Simulation summary

When Ni3Bi4 [C2/m] is calculated with r2SCAN, the calculated band gap including spin-orbit coupling is 0.00 eV.